formula, symmetry, case, method, remark, result
CaAgScF₆, #102, -, DFT-r2SCAN, -, ΔEf -3.53 eV per atom
RbMg₄P₂As, #123, +2.4% uniaxial deformation along [100], DFT (LDA), -, strain energy per atom 3.622 meV atom⁻¹; uniaxial stress (tension positive) 2.057 GPa
FrMgPO₄·6H₂O, #216, -, DFT-r2SCAN, -, avg. Bader vol. (Fr) 43.7 Å^3; avg. Bader vol. (Mg) 4.6 Å^3; avg. Bader vol. (H) 1.6 Å^3; avg. Bader vol. (P) 2.9 Å^3; avg. Bader vol. (O) 17.5 Å^3
Ag₉Al₅Cd, #146, -, DFT-HSE06, -, cell volume per atom 18.8 Å^3/atom
LaMnPdSi₂, #119, -, DFT-r2SCAN, -, Vzz(Si) -2.38 ×10²¹ V/m²; asymmetry parameter of the electric field gradient at Si 0.91
MgZrO₃, #161, -, DFT-r2SCAN, -, calculated density 4.73 g/cm³; signed distance to the hull of all other phases (positive above) 48 meV atom⁻¹; cohesive energy (E_coh) 6.57 eV per atom
CoPt2Te6, P-31m, -, r2SCAN+rVV10, -, L* 80; redness (a*) 0.00; CIE 1976 b* coordinate 0.00; chroma (C*ab) 1
TiOsFeAl, #216, -, DFT-PBEsol, -, lowest optical-branch frequency at the BZ center (negative for an imaginary mode) 194.8 cm-1
LiSeF5, Cc, self-trapped electron, DFT-r2SCAN, -, polaron binding energy 3.10 eV; energy level below the conduction band minimum 6.43 eV; structural distortion energy ΔE_dist 3.33 eV
TbBiO₃, #161, -, "PBEsol, with the gap widened to HSE06's", 4f levels left out, high-frequency dielectric constant with the band gap corrected to the HSE06 value 4.4; static dielectric constant ε0 with a scissor correction to the HSE06 gap 14.9
CoMnSeO₆, #15, -, r2SCAN+U, -, hydrostatic pressure coefficient of the energy gap 26.4 meV/GPa; theoretical dE_g/d ln V -4.48 eV; theoretical rate of change of the minimum vertical gap with the natural logarithm of volume -3.16 eV; d ln μ/d ln V of the magnetic moment μ 0.73; B 170 GPa
ScGa₃Al₃N₇, #8, -, MACE-MPA-0 (machine-learned potential), -, ΔEf -1.05 eV per atom